Computed values

formula, symmetry, system, method, remark, result, expt.
hexagonal diamond silicon, -, -, DFT-HSE06, -, calculated min. direct gap 1.743 eV; median of the energy distribution of optical transitions 4.765 eV; total-energy difference E − E_P43212 -173.0 meV per atom, "Si (Fd-3m): smallest direct gap = 3.4 eV (298 K, at Γ)"
hexagonal Cr1 Ge6 Mn6, P6/mmm, -, DFT-r2SCAN, -, real part of the dielectric function at 633 nm 7.1; imaginary permittivity ε″ at 633 nm 24, -
hexagonal Cu1 Ho1 Pb1(10-10), P6_3mc, "top layer CuPb, then 2 Ho", DFT-r2SCAN, -, specific surface energy 1.43 J m⁻², -
monoclinic Cs2 Li1 Pa1 Se4, P2/m, -, r2SCAN+rVV10, -, number of electrons in occupied 5p states per Cs atom 6.0; VBM-referenced center of mass of the occupied Cs 5p partial DOS -8.49 eV; number of electrons in occupied 6d states per Pa atom 2.7; number of electrons in occupied 5f states per Pa atom 1.7; VBM-referenced center of mass of the occupied Pa 5f partial DOS -0.96 eV; number of electrons in occupied 4p states per Se atom 4.7, -
monoclinic TaIrTe4 (tantalum iridium telluride), Cm, -, r2SCAN+rVV10, -, N(EF) with SOC 0.09 per eV per atom, -
Al8SbAs7, F-43m, "Cr on Al's site, site 16e at 0.13 0.13 0.13, in the growth that favours it most", r2SCAN with HSE06 band edges, -, "defect formation energy ΔHD,q (q = +1, EF = EV) 1.02 eV; defect formation energy ΔHD,q (q = 0, EF = EV) 1.44 eV; defect formation energy ΔHD,q (q = -1, EF = EV) 2.66 eV; defect formation energy ΔHD,q (q = -2, EF = EV) 4.60 eV", -
orthorhombic TiP2 (titanium diphosphide), Pnma, "(001) surface plane, top layer a half layer of P, then P and, on the other side, top layer a half layer of P, then P and Ti", DFT-r2SCAN, -, average surface formation energy 1.30 J m⁻²; average isotropic surface stress (positive = tensile) 2.7 N/m, -
triclinic Ag1 Cu1 F5, P-1, -, DFT-r2SCAN, -, conduction-band effective mass 2.50 m₀, -
KSn(SO4)F, P-1, electrons, HSE06 + spin-orbit coupling, -, absolute Seebeck coefficient S(T = 300 K) at doping level N = 1e+18 cm⁻³ -616 μV/K; absolute Seebeck coefficient S(T = 300 K) at doping level N = 1e+19 cm⁻³ -419 μV/K; absolute Seebeck coefficient S(T = 300 K) at doping level N = 1e+20 cm⁻³ -236 μV/K; absolute Seebeck coefficient S(T = 300 K) at doping level N = 1e+21 cm⁻³ -96 μV/K, -
NiPdZn10, C2/m, -, PET-OMat-S (machine-learned potential), -, lowest optical phonon frequency at Γ (imaginary shown as negative) 77.66 cm-1, -
YAB (YAl3(BO3)4), R32, -, revPBE, -, bulk modulus B 176 GPa, -
C7H2BrCl2N, P21/c, -, r2SCAN+rVV10, -, E_above_hull 290 meV per atom; cohesion energy 5.12 eV atom⁻¹; calculated density 2.12 g/cm³, -
trigonal Al1 O6 Te1 Y1, P-31c, Cr(Te) center, r2SCAN with HSE06 band edges, further charges may be stable, ZPL (h⁺ capture at q = -2) 3.21 eV; structural relaxation energy after a defect of charge -2 captures a hole 0.89 eV; average phonon energy for hole capture in charge state -2 78 meV; lower-bound estimate of the Huang–Rhys parameter S for hole trapping in charge state -2 11.5; classical barrier ΔEb for non-radiative hole capture in the -2 charge state 1.51 eV; PL peak position for radiative hole capture by the -2 charge state 2.32 eV, -
Ca2Pt3AuGe4, C222, "As substituting for Ge (site 1 of 3), 1 in 12", DFT-PBEsol, -, substitution energy 0.20 eV, -
rhombohedral Fe12 Ga1 Si3, R-3m, -, DFT-r2SCAN, -, "plasma frequency 5.62 eV; root-mean-square Fermi velocity 4.48 ×10⁵ m/s; product of electrical resistivity ρ and carrier mean free path λ 8.92 ×10⁻¹⁶ Ω m²; ωp,min 5.27 eV; ωp,max 5.79 eV; ρλ product along the best axis 8.12 ×10⁻¹⁶ Ω m²", -
tetragonal Na1 Nb1 Rb2 Te4, I-42m, -, r2SCAN+rVV10, -, electron effective mass in the ab plane 0.82 m₀; electron m* (∥ c) 0.93 m₀, -
Ba2P2S6, P21/c, "N on S's site, site 4e at 0.14 0.21 0.96", r2SCAN+rVV10 with HSE06 band edges, -, (+1/0) level relative to the valence band maximum 0.85 eV; (+1/0) level's depth below the conduction band minimum 3.45 eV; (0/-1) level relative to the valence band maximum 1.32 eV; (0/-1) level's depth below the conduction band minimum 2.98 eV, -
tetragonal As1 Nb1 Zr1, I4/mmm, -, DFT-r2SCAN, -, Zr 4d projected DOS at the Fermi level (states/eV per Zr atom) 0.70; Nb 4d projected DOS at the Fermi level (states/eV per Nb atom) 0.59; As 4s projected DOS at the Fermi level (states/eV per As atom) 0.012; As 4p projected DOS at the Fermi level (states/eV per As atom) 0.088, -
AgCuO2, P2/m, -, DFT-HSE06, -, calculated smallest direct gap 1.10 eV; calculated Eg (with SOC) 0.52 eV; calculated smallest same-k valence-to-conduction gap with SOC 1.09 eV, -
cubic Co1 Ta3, Pm-3n, "Ni(Co) center, 1 in every 8 substituted", DFT-r2SCAN, -, mean density of states in a window of roughly ±0.4 eV centred on EF 0.714 states/eV per atom, -
MnCoNi2, P4/mmm, -, DFT-r2SCAN, -, unscreened Drude plasma frequency ħω_p 6.29 eV; minimum unscreened plasma energy over polarizations 6.21 eV; lowest volume plasmon energy Ep 7.69 eV; solar absorptance αs (opaque) 38 %; visible transmittance T_vis at a film thickness of 10 nm 17 %; spectral width of the hyperbolic regime 0.00 eV, -
tetragonal Fe1 Ir1 Mo1 Ni1, I-4m2, -, r2SCAN + spin-orbit coupling, -, spin contribution to the magnetization 0.61 T, -
monoclinic Bi2 La5 O12, C2/m, -, DFT-r2SCAN, "metallic, and in good metals electrons carry most of the heat", Pugh's ratio B/G 2.59; compressional wave velocity 5.18 km/s; vt 2.61 km/s; average acoustic velocity 2.93 km/s; Debye characteristic temperature 341 K; lower limit of lattice thermal conductivity 0.89 W/(m K), -
Ca5Al4Sn, P4/mmm, -, r2SCAN-L, -, mean density of states in a window of roughly ±0.2 eV centred on EF 0.436 states/eV per atom, -
orthorhombic FeAl2O4 (iron aluminate), Imma, -, r2SCAN+U, -, hole effective mass along c 8.0 m₀; hole effective mass along b 21 m₀, -
orthorhombic Co1 Tb6 Te2, Pmc2_1, -, r2SCAN+rVV10, -, number of electrons in occupied 5p states per Te atom 4.3; normalized first moment of the occupied Te 5p projected density of states about EF -4.36 eV, -
Mg3NF3, Pm-3m, -, r2SCAN shifted to the HSE06 gap, -, zero-frequency electronic refractive index 1.60; clamped-ion dielectric permittivity ε(∞) 2.55; real refractive index (589 nm) 1.61; Abbe coefficient 52; energy at which direct absorption first reaches 1 per micrometre 5.37 eV; calculated absorption onset relative to the band gap 0.01 eV, -
FePd3, Pmmn, -, r2SCAN + spin-orbit coupling, -, magnetocrystalline anisotropy constant 0.58 MJ/m³; magnetocrystalline anisotropy energy 0.21 meV per magnetic atom; anisotropy field 1.7 T; hardness parameter κ 1.00; theoretical maximum energy product 146 kJ/m³; spin contribution to the magnetization 0.86 T, "FePd3 (Cu3Au type (L1_2), Pm-3m): saturation moment per atom = 0.975 μB"
Ni9Pt2Ge, P4/mmm, -, DFT-r2SCAN, -, V/N 11.6 Å^3/atom, -
orthorhombic Bi2 S2 Se1(010), Immm, "top layer Bi2 S2 Se1, then Bi2 S2 Se1, from the bulk band edges", DFT-HSE06, -, surface ionization potential (IP) 5.39 eV, -
orthorhombic As2 Ca1 Gd1 Pd2, Pmn2_1, -, DFT-r2SCAN, the magnetic order is undecided, total magnetic moment per atom 0.00 μB per atom, -
monoclinic Ba1 Co1 O8 P2, C2/m, -, r2SCAN+U, -, conduction-band effective mass 5.60 m₀, -